Calculated properties

r2SCAN shifted to the HSE06 gap gives CaBi4Ti4O15 [Cmc21] a photon energy at which the direct absorption coefficient reaches 1 μm⁻¹ of 4.19 eV, a theoretical onset energy in excess of the band gap E_g of 0.24 eV, a photon energy at which the direct absorption coefficient reaches 10 μm⁻¹ of 4.45 eV, a coefficient of direct absorption for 589 nm light of 0.00 per μm and a theoretical maximum power conversion efficiency of a 0.5 μm thick solar cell from direct absorption of 0.0 %. r2SCAN gives V₂RhPt₅ [Amm2] (remark: metallic, and in good metals electrons carry most of the heat) a bulk-to-shear modulus ratio of 2.91, a v_l of 4.72 km/s, a shear sound velocity of 2.29 km/s, a Debye-averaged speed of sound of 2.57 km/s, a Θ_D of 314 K and a minimum lattice contribution to the thermal conductivity of 0.87 W m-1 K-1. r2SCAN gives AgCuIn₂S₄ [I4̄] (evaluated at temperature T = 300 K) a cutoff frequency for 50% of the phonon heat transport in 100 nm grains of 35 cm-1 and a cutoff frequency for 90% of the phonon heat transport in 100 nm grains of 96 cm-1. r2SCAN gives Hf₃Al₃C [Fd3̄m] a density of states at the Fermi level of 0.66 per eV per atom.